Simulation summary

At the r²SCAN level, Mn4VS8 [F-43m, #216] shows a unit-cell volume (Z = 4) of 984.9 Å³ and a volume per atom of 18.94 Å³.

According to r2SCAN+rVV10, LiAsF6 [R-3] has a conventional cell volume (hexagonal axes) of 263.8 Å³, a number of formula units Z of 3 and a volume per atom of 10.99 Å³.

According to r2SCAN+rVV10, Ga2TiS5 [Cm, #8] has a volume of the conventional unit cell of 3374 Å³ and a number of atoms in the cell of 160.

According to MACE-MPA-0 (machine-learned potential), ordered Mg0.5Zn0.5O [Cm, #8] has a cell volume V (8 atoms) of 98.07 Å³.

At the r²SCAN level, sodium nitrite [Imm2, #44] shows a cell volume V (8 atoms) of 103.7 Å³ and a volume per atom of 12.96 Å³.

According to r2SCAN+U, TlNpSbO6 [Imma, #74] has a unit cell volume of 612.4 Å³, a number of formula units Z of 4 and a volume per atom of 17.01 Å³.

At the r2SCAN+rVV10 level, Ca2ZnAsN [P2_1/m, #11] shows a conventional cell volume (10 atoms) of 193.2 Å³.

According to PBEsol, NaLiMgTe2 [Cm, #8] has a unit-cell volume (10 atoms) of 275.2 Å³ and a volume per atom of 27.52 Å³.

At the r²SCAN level, LiCa6Ni3O12 [C2, #5] shows a cell volume (Z = 2) of 489.3 Å³.

According to SevenNet-l3i5 (machine-learned potential), Co2RhNi3Zn6 [Immm] has a unit cell volume of 297.3 Å³, a number of formula units Z of 2 and a volume per atom of 12.39 Å³.

According to rigid-ion Morse (force field), Zr2SiGeO8 [I-4m2, #119] has a unit cell volume of 272.9 Å³ and a number of formula units Z of 2.

At the r²SCAN level, BaSrSi4 [P-3m1, #164] shows a cell volume V of 147.0 Å³ and a number of formula units Z of 1.

According to PBEsol, Ta5CoSi2 [P-4m2, #115] has a unit cell volume (Z = 1) of 123.1 Å³.

At the PET-OMat-S (machine-learned potential) level, Pb4SeS3 [Pm-3m, #221] shows a volume of the conventional unit cell of 222.9 Å³, a number of formula units Z of 1 and a volume per atom of 27.87 Å³.

According to PET-MAD-S 1.6 (machine-learned potential), Cd4S2SeTe [P3m1, #156] has a conventional cell volume (8 atoms) of 227.6 Å³.

At the r²SCAN level, Ac2PtGe [Amm2, #38] shows a unit cell volume of 234.2 Å³ and a number of formula units Z of 2.